Computed values

C40 tantalum disilicide in #181 by DFT-PBEsol => conventional cell volume (Z = 3) 128.7 Å³
ScAl3N4 in #38 by DFT-PBEsol => unit cell volume 182.6 Å³, number of formula units Z 2
Bi2TaO5 in #2 by r2SCAN+rVV10 => conventional cell volume 961.9 Å³, number of atoms in the cell 64, volume per atom 15.03 Å³
CsZnSbSe3 in #11 by r2SCAN+rVV10 => unit cell volume (12 atoms) 383.2 Å³
antimony telluride (Sb2Te3) in #71 by DFT-PBEsol => volume of the conventional unit cell 612.0 Å³, number of atoms in the cell 20
Ga6As5Sb in #6 by MACE-MPA-0+D3(BJ) (machine-learned potential) => unit cell volume 284.7 Å³, number of formula units Z 1
La4Bi3Te in #13 by DFT-r2SCAN => cell volume V 580.3 Å³, number of atoms in the cell 16, volume per atom 36.27 Å³
AlBNP in #156 by DFT-r2SCAN => unit cell volume (12 atoms) 137.2 Å³